Computed values

1. Zn2N in P42/mnm: BLYP volume 13.7 Å³/atom
2. Fe<sub>3</sub>Ge in Pm-3m, no. 221, +1% equibiaxial strain in (001): TM net magnetic moment 1.62 μB/atom; vs observed: unstrained Fe3Ge (cubic L1_2 (ε1), Pm-3m): saturation moment per atom = 1.65 μB (0 K)
3. Ti<sub>7</sub>CuAl<sub>6</sub> in P2/m, no. 10, zirconium-on-titanium substitution (site 2 of 4), on 1 of 14 sublattice sites: DFT-LDA density of states within about 0.4 eV of the Fermi level 0.920 states/eV per atom
4. BaAuSeF in P4/nmm, no. 129: GGA-PBEsol mean electron effective mass 0.21 m_e
5. Sr2Pt3GeSi4 in P-4m2: r²SCAN interband ε2 (0.5 eV) 87, interband ε2 (0.75 eV) 44, interband ε2 (1 eV) 26, interband ε2 (1.25 eV) 24, interband ε2 (1.5 eV) 25, interband ε2 (2 eV) 15
6. AgInTe2 in Pmc21: DFT-LDA energy relative to the Pna21 order 2.937 meV/atom
7. HfAgIn2 in P4/mmm: r²SCAN unscreened plasma energy of free electrons 4.82 eV, least unscreened plasma energy over polarisations 4.60 eV, lowest plasmon 12.60 eV, sunlight absorbed by an opaque piece 45 %, daylight through a 10 nm film 18 %, width of hyperbolic range 0.00 eV
8. P-6m2 WN (10-10)/P6<sub>3</sub>/mmc RhTe (10-10): r²SCAN+rVV10 work of separation 0.53 J/m², shortest distance across 3.01 Å, contact potential 0.48 eV
9. Hg3Mg4S3Te4 in R3m: r²SCAN volume 29.7 Å³/atom
10. AcTeCl in Pnma, no. 62: r²SCAN+rVV10 hole mass (along c) 0.57 m_e, hole mass (along b) 1.3 m_e, hole mass (along a) 3.5 m_e
11. K<sub>2</sub>NaMgF<sub>6</sub> in Fm-3m, no. 225: r²SCAN field gradient Vzz (K) 0.00 ×10²¹ V/m², field gradient Vzz (Na) 0.00 ×10²¹ V/m², field gradient Vzz (Mg) 0.00 ×10²¹ V/m², field gradient Vzz (F) -2.96 ×10²¹ V/m², field gradient's asymmetry (F) 0.00
12. Fe<sub>5</sub>P<sub>6</sub>TeO<sub>24</sub> in P1, no. 1: r²SCAN+U bulk over shear modulus 2.81, longitudinal sound speed 6.78 km/s, transverse sound speed 3.33 km/s, mean sound speed 3.74 km/s, Debye temperature 482 K, minimum lattice thermal conductivity 1.4 W/(m K)
13. Na<sub>4</sub>CmO<sub>4</sub> in C2/m, no. 12: r²SCAN net moment 0.00 μB per formula unit
14. Ca3Zn4Al2 in C2/m: r²SCAN interband ε2 (3 eV) 6.2, interband ε2 (5 eV) 4.6
15. CsKNi(CN)<sub>4</sub> in C2/c, no. 15: r²SCAN mean on site force constant (Cs) 22 N/m, mean on site force constant (K) 31 N/m, mean on site force constant (Ni) 403 N/m, mean on site force constant (C) 718 N/m, mean on site force constant (N) 611 N/m
16. Co<sub>2</sub>Ti<sub>10</sub>CN<sub>4</sub>I<sub>3</sub> in P-4m2, no. 115: r²SCAN density 4.89 g/cm³, energy above competing phases 112 meV/atom, cohesive energy 5.46 eV/atom, states at Fermi level 0.40 per eV per atom